DFT (PBEsol) predicts that Pb2ZrTiO6 (Amm2) has a unit cell volume (20 atoms) of 269.4 Å³ and a volume per atom of 13.47 Å³.
PET-OMat-S (machine-learned potential) predicts that FeAu$_2$GeSe$_4$ (Pmn2$_1$) (remark: not the ground state; doubtful: it relaxed to a cell whose proportions differ from the given one's by over 8%) has a unit cell volume of 423.1 Å³ and a number of atoms in the cell of 16.
DFT (PBEsol) gives RuScNa$_2$O$_6$ (Fm$\bar{3}$m) a unit cell volume of 478.1 Å³ and a number of formula units Z of 4.
DFT (r2SCAN) predicts that Hf5Pt3 (P4/mmm) has a unit cell volume (Z = 1) of 151.8 Å³.